First-principles data

Calculations on PtCu5Zn4 (space group C2/m) with r2SCAN meta-GGA yield a reflectivity at 450 nm of 52 %, a reflectivity at 550 nm of 64 %, a reflectivity at 633 nm of 77 % and a reflectivity at 650 nm of 79 %.

With r2SCAN meta-GGA, we obtain for HoMg (space group Pm-3m, no. 221) a reflectivity at 450 nm of 55 %, a reflectivity at 550 nm of 55 %, a reflectivity at 633 nm of 55 % and a reflectivity at 650 nm of 55 %.

With r2SCAN meta-GGA, we obtain for Ag3Ca2Zn4 (space group Fmmm, no. 69) a reflectivity at 450 nm of 75 %, a reflectivity at 550 nm of 79 %, a reflectivity at 633 nm of 81 % and a reflectivity at 650 nm of 81 %.

Calculations on LaSc2Y (space group Cmmm, no. 65) with r2SCAN meta-GGA yield a reflectivity at 450 nm of 58 %, a reflectivity at 550 nm of 61 %, a reflectivity at 633 nm of 61 % and a reflectivity at 650 nm of 62 %.

With r2SCAN meta-GGA, we obtain for Ca3CuRh (space group Pmmn, no. 59) a reflectivity at 450 nm of 50 %, a reflectivity at 550 nm of 53 %, a reflectivity at 633 nm of 52 % and a reflectivity at 650 nm of 53 %.

With r2SCAN meta-GGA, we obtain for Ba5In3Ga2Sn (space group P-6m2) a reflectivity at 450 nm of 49 %, a reflectivity at 550 nm of 52 %, a reflectivity at 633 nm of 54 % and a reflectivity at 650 nm of 55 %.

Calculations on Ga2Li3 (space group R-3m, no. 166) with r2SCAN meta-GGA yield a reflectivity at 450 nm of 52 %, a reflectivity at 550 nm of 48 %, a reflectivity at 633 nm of 43 % and a reflectivity at 650 nm of 42 %.

Calculations on AuSb2Se (space group C2/m, no. 12) with r2SCAN meta-GGA yield a reflectivity at 450 nm of 78 %, a reflectivity at 550 nm of 85 %, a reflectivity at 633 nm of 87 % and a reflectivity at 650 nm of 87 %.

Calculations on ScRuSn (space group P4/nmm) with r2SCAN meta-GGA yield a reflectivity at 450 nm of 49 %, a reflectivity at 550 nm of 41 %, a reflectivity at 633 nm of 42 % and a reflectivity at 650 nm of 44 %.

With r2SCAN meta-GGA, we obtain for AsBaGeIr2 (space group I4mm, no. 107) a reflectivity at 450 nm of 39 %, a reflectivity at 550 nm of 44 %, a reflectivity at 633 nm of 51 % and a reflectivity at 650 nm of 51 %.

With r2SCAN meta-GGA, we obtain for BiC2SbY4 (space group P-6m2, no. 187) a reflectivity at 450 nm of 48 %, a reflectivity at 550 nm of 51 %, a reflectivity at 633 nm of 49 % and a reflectivity at 650 nm of 49 %.

With r2SCAN meta-GGA, we obtain for SrPd6Sb4 (space group P-6m2) a reflectivity at 450 nm of 37 %, a reflectivity at 550 nm of 48 %, a reflectivity at 633 nm of 57 % and a reflectivity at 650 nm of 59 %.

With r2SCAN meta-GGA, we obtain for Ca4In3Mg (space group R-3m, no. 166) a reflectivity at 450 nm of 62 %, a reflectivity at 550 nm of 58 %, a reflectivity at 633 nm of 53 % and a reflectivity at 650 nm of 55 %.

Calculations on In3La2MgZn4 (space group P-4m2, no. 115) with r2SCAN meta-GGA yield a reflectivity at 450 nm of 55 %, a reflectivity at 550 nm of 55 %, a reflectivity at 633 nm of 56 % and a reflectivity at 650 nm of 56 %.

Calculations on Ag3GaAl2 (space group P21/m) with r2SCAN meta-GGA yield a reflectivity at 450 nm of 74 %, a reflectivity at 550 nm of 72 %, a reflectivity at 633 nm of 70 % and a reflectivity at 650 nm of 70 %.

With r2SCAN meta-GGA, we obtain for Ir3Ti4W (space group P4/mmm, no. 123) a reflectivity at 450 nm of 50 %, a reflectivity at 550 nm of 53 %, a reflectivity at 633 nm of 55 % and a reflectivity at 650 nm of 56 %.